Calculated properties

With Boltzmann equation in r2SCAN, we obtain for Ho3ScO6 (R-3, rhombohedral) a Wigner coherence term as a fraction of the total lattice thermal conductivity at 300 K (r2SCAN, Boltzmann transport) of 2.98 %, a max/min LTC anisotropy at 300 K (DFT-r2SCAN + BTE) of 1.14, a minimum principal component of κph(300 K) from the BTE at the r²SCAN level of 11.37 W/m-K, an average relative linewidth ⟨Γ/ω⟩ at 300 K from the r2SCAN phonon Boltzmann equation of 1.45 %, an average lattice thermal conductivity at 300 K from the Boltzmann transport equation with r2SCAN of 12.42 W/m-K and a mean phonon thermal conductivity κph at 300 K and 20 nm grain size calculated with the r2SCAN functional of 2.92 W/m-K.
With Boltzmann equation in r2SCAN, we obtain for ZnGeTeO6 (P312) a Wigner coherence term as a fraction of the total lattice thermal conductivity at 300 K (r2SCAN, Boltzmann transport) of 3.23 %, a max/min LTC anisotropy at 300 K (DFT-r2SCAN + BTE) of 1.64, a minimum principal component of κph(300 K) from the BTE at the r²SCAN level of 5.38 W/m-K, an average relative linewidth ⟨Γ/ω⟩ at 300 K from the r2SCAN phonon Boltzmann equation of 1.55 % and a r2SCAN direction-averaged lattice thermal conductivity κL at 300 K of 7.67 W/m-K.
With Boltzmann equation in r2SCAN, we obtain for Sr2GaTaO6 (I4/m, tetragonal) a Wigner coherence term as a fraction of the total lattice thermal conductivity at 300 K (r2SCAN, Boltzmann transport) of 12.40 %, a max/min LTC anisotropy at 300 K (DFT-r2SCAN + BTE) of 1.21, a minimum principal component of κph(300 K) from the BTE at the r²SCAN level of 4.16 W/m-K, an average relative linewidth ⟨Γ/ω⟩ at 300 K from the r2SCAN phonon Boltzmann equation of 3.10 % and a r2SCAN direction-averaged lattice thermal conductivity κL at 300 K of 4.4 W/m-K.
Calculations on ScInTe3 (Cmc21, orthorhombic) with Boltzmann equation in r2SCAN+rVV10 yield a Wigner coherence term as a fraction of the total lattice thermal conductivity at 300 K (r2SCAN, Boltzmann transport) of 2.32 % and an average relative linewidth ⟨Γ/ω⟩ at 300 K from the r2SCAN phonon Boltzmann equation of 1.70 %.